| crystal | symmetry | theory | result |
|---|---|---|---|
| KTi5Se8 | C2/m, no. 12 | DFT-r2SCAN | energy above the convex hull 0.0 meV atom⁻¹; E_coh per atom 4.59 eV atom⁻¹; density of states at the Fermi level 0.42 per eV per atom; unenhanced Sommerfeld coefficient γ 13.7 mJ/(mol K²); mass per unit volume 4.92 g/cm^3 |
| LaCu3Ga2 | Cmmm, no. 65 | DFT-r2SCAN | energy above the convex hull 14 meV atom⁻¹; E_coh per atom 3.94 eV atom⁻¹; density of states at the Fermi level 0.39 per eV per atom; unenhanced Sommerfeld coefficient γ 5.58 mJ/(mol K²); mass per unit volume 7.81 g/cm^3 |
| Mo4Cr2Al3C3 | C2/c, no. 15 | DFT-r2SCAN | energy above the convex hull 58 meV atom⁻¹; E_coh per atom 5.41 eV atom⁻¹; density of states at the Fermi level 0.42 per eV per atom; unenhanced Sommerfeld coefficient γ 12.0 mJ/(mol K²); mass per unit volume 6.56 g/cm^3 |
| Au2Zn2In | I4/mmm, no. 139 | DFT-r2SCAN | energy above the convex hull 58 meV atom⁻¹; E_coh per atom 2.63 eV atom⁻¹; density of states at the Fermi level 0.33 per eV per atom; unenhanced Sommerfeld coefficient γ 3.85 mJ/(mol K²); mass per unit volume 11.56 g/cm^3; ΔHf (incl. SOC) -0.197 eV atom⁻¹ |
| ScZr2FeCu2Al3 | Amm2, no. 38 | DFT-r2SCAN | energy above the convex hull 65 meV atom⁻¹; E_coh per atom 4.70 eV atom⁻¹; density of states at the Fermi level 0.56 per eV per atom; unenhanced Sommerfeld coefficient γ 11.88 mJ/(mol K²); mass per unit volume 5.48 g/cm^3 |
| MnAu8In2 | Immm, no. 71 | DFT-r2SCAN | energy above the convex hull 16 meV atom⁻¹; E_coh per atom 3.40 eV atom⁻¹; density of states at the Fermi level 0.34 per eV per atom; unenhanced Sommerfeld coefficient γ 8.8 mJ/(mol K²); mass per unit volume 14.94 g/cm^3; ΔHf (incl. SOC) -0.184 eV atom⁻¹ |
| TiCuZn6 | P4/mmm | DFT-r2SCAN | energy above the convex hull 33 meV atom⁻¹; E_coh per atom 2.31 eV atom⁻¹; density of states at the Fermi level 0.31 per eV per atom; unenhanced Sommerfeld coefficient γ 5.92 mJ/(mol K²); mass per unit volume 7.53 g/cm^3 |
| CrFe2As6 | P2/m, no. 10 | DFT-r2SCAN | energy above the convex hull 20 meV atom⁻¹; E_coh per atom 3.50 eV atom⁻¹; density of states at the Fermi level 0.27 per eV per atom; unenhanced Sommerfeld coefficient γ 5.85 mJ/(mol K²); mass per unit volume 7.06 g/cm^3 |
| Ir2CuGa2 | P4/mbm | DFT-r2SCAN | energy above the convex hull 109 meV atom⁻¹; E_coh per atom 5.02 eV atom⁻¹; density of states at the Fermi level 0.29 per eV per atom; unenhanced Sommerfeld coefficient γ 3.45 mJ/(mol K²); mass per unit volume 13.42 g/cm^3; ΔHf (incl. SOC) -0.233 eV atom⁻¹ |
| YPd4Si2 | P42/mnm | DFT-r2SCAN | energy above the convex hull 32 meV atom⁻¹; E_coh per atom 5.13 eV atom⁻¹; density of states at the Fermi level 0.45 per eV per atom; unenhanced Sommerfeld coefficient γ 7.35 mJ/(mol K²); mass per unit volume 8.33 g/cm^3 |
| Y3ZnGa3 | C2/m, no. 12 | DFT-r2SCAN | energy above the convex hull 18 meV atom⁻¹; E_coh per atom 3.90 eV atom⁻¹; density of states at the Fermi level 0.42 per eV per atom; unenhanced Sommerfeld coefficient γ 7.00 mJ/(mol K²); mass per unit volume 5.82 g/cm^3 |
| Fe2Pd3Pt | Cmcm | DFT-r2SCAN | energy above the convex hull 16 meV atom⁻¹; E_coh per atom 4.75 eV atom⁻¹; density of states at the Fermi level 0.49 per eV per atom; unenhanced Sommerfeld coefficient γ 6.90 mJ/(mol K²); mass per unit volume 12.14 g/cm^3; ΔHf (incl. SOC) -0.196 eV atom⁻¹ |